Crystal  Symmetry  Theory  Result
CoNi6Sn  No. 187  r²SCAN  unscreened intraband plasma energy 4.21 eV; minimum unscreened plasma energy over polarizations 3.84 eV; lowest plasmon energy 13.63 eV; localised surface plasmon Q factor (−ε1/ε2) for 633 nm light 0.51; fraction of incident sunlight absorbed by an opaque specimen 32 %; luminous transmittance of a 10 nm thick film 22 %
Sr2PtGe  No. 11  r²SCAN  unscreened intraband plasma energy 1.99 eV; minimum unscreened plasma energy over polarizations 0.86 eV; lowest plasmon energy 11.16 eV; fraction of incident sunlight absorbed by an opaque specimen 56 %; luminous transmittance of a 10 nm thick film 46 %; width of the hyperbolic region 0.00 eV
Na2PdH2  No. 139  r²SCAN  unscreened intraband plasma energy 1.71 eV; minimum unscreened plasma energy over polarizations 0.55 eV; lowest plasmon energy 0.46 eV; interband transition threshold 0.65 eV; width of the transparent region above the plasmon frequency 0.19 eV; localised surface plasmon Q factor (−ε1/ε2) for 633 nm light 0.50
NiZn5  No. 189  r²SCAN  unscreened intraband plasma energy 7.50 eV; minimum unscreened plasma energy over polarizations 7.34 eV; fraction of incident sunlight absorbed by an opaque specimen 31 %; luminous transmittance of a 10 nm thick film 20 %; average interband dielectric loss factor ε″ over the 800–2500 nm band 28
Mg2Ni7Al12  P-6  r²SCAN  unscreened intraband plasma energy 3.43 eV; minimum unscreened plasma energy over polarizations 3.19 eV; lowest plasmon energy 16.38 eV; localised surface plasmon Q factor (−ε1/ε2) for 633 nm light 0.16; fraction of incident sunlight absorbed by an opaque specimen 39 %; luminous transmittance of a 10 nm thick film 23 %
Y8Sn3SbTe4  No. 166  r²SCAN+rVV10  unscreened intraband plasma energy 2.72 eV; minimum unscreened plasma energy over polarizations 2.67 eV; lowest plasmon energy 14.97 eV; fraction of incident sunlight absorbed by an opaque specimen 61 %; luminous transmittance of a 10 nm thick film 38 %; width of the hyperbolic region 0.00 eV
Sm3Ru  No. 62  r²SCAN  unscreened intraband plasma energy 1.90 eV; minimum unscreened plasma energy over polarizations 1.76 eV; lowest plasmon energy 12.39 eV; fraction of incident sunlight absorbed by an opaque specimen 41 %; luminous transmittance of a 10 nm thick film 19 %; width of the hyperbolic region 0.00 eV
LaCu9Al2  No. 141  r²SCAN  unscreened intraband plasma energy 4.30 eV; minimum unscreened plasma energy over polarizations 4.24 eV; lowest plasmon energy 12.60 eV; localised surface plasmon Q factor (−ε1/ε2) for 633 nm light 1.2; fraction of incident sunlight absorbed by an opaque specimen 26 %; luminous transmittance of a 10 nm thick film 37 %
Y2RuCu3Ga4  P-4m2  r²SCAN  unscreened intraband plasma energy 4.08 eV; minimum unscreened plasma energy over polarizations 2.36 eV; lowest plasmon energy 14.45 eV; localised surface plasmon Q factor (−ε1/ε2) for 633 nm light 0.49; fraction of incident sunlight absorbed by an opaque specimen 37 %; luminous transmittance of a 10 nm thick film 31 %
V8GaC4  C2/m  r²SCAN  unscreened intraband plasma energy 2.37 eV; minimum unscreened plasma energy over polarizations 1.90 eV; fraction of incident sunlight absorbed by an opaque specimen 42 %; luminous transmittance of a 10 nm thick film 21 %; average interband dielectric loss factor ε″ over the 800–2500 nm band 43
Ag6Au5Zn  No. 12  r²SCAN  unscreened intraband plasma energy 7.91 eV; minimum unscreened plasma energy over polarizations 7.32 eV; localised surface plasmon Q factor (−ε1/ε2) for 633 nm light 6.3; fraction of incident sunlight absorbed by an opaque specimen 15 %; luminous transmittance of a 10 nm thick film 59 %; width of the hyperbolic region 0.00 eV
Y6SnGe2Se3  No. 12  r²SCAN+rVV10  unscreened intraband plasma energy 2.07 eV; minimum unscreened plasma energy over polarizations 1.91 eV; lowest plasmon energy 15.43 eV; fraction of incident sunlight absorbed by an opaque specimen 60 %; luminous transmittance of a 10 nm thick film 41 %; width of the hyperbolic region 0.00 eV
VW2Mo5  I4/mmm  r²SCAN  unscreened intraband plasma energy 7.62 eV; lowest plasmon energy 10.84 eV; localised surface plasmon Q factor (−ε1/ε2) for 633 nm light 0.09; fraction of incident sunlight absorbed by an opaque specimen 35 %; luminous transmittance of a 10 nm thick film 16 %; width of the hyperbolic region 0.00 eV
Cu2Au3Zn3  No. 189  r²SCAN  unscreened intraband plasma energy 7.00 eV; minimum unscreened plasma energy over polarizations 6.46 eV; lowest plasmon energy 11.19 eV; localised surface plasmon Q factor (−ε1/ε2) for 633 nm light 0.97; fraction of incident sunlight absorbed by an opaque specimen 25 %; luminous transmittance of a 10 nm thick film 33 %
NiAs-type chromium monoantimonide  -  r²SCAN  unscreened intraband plasma energy 2.98 eV; minimum unscreened plasma energy over polarizations 2.91 eV; lowest plasmon energy 17.01 eV; fraction of incident sunlight absorbed by an opaque specimen 50 %; luminous transmittance of a 10 nm thick film 22 %; width of the hyperbolic region 0.00 eV
Sc3NiRu2  No. 65  r²SCAN  unscreened intraband plasma energy 5.20 eV; minimum unscreened plasma energy over polarizations 5.00 eV; lowest plasmon energy 11.69 eV; fraction of incident sunlight absorbed by an opaque specimen 43 %; luminous transmittance of a 10 nm thick film 34 %; width of the hyperbolic region 0.00 eV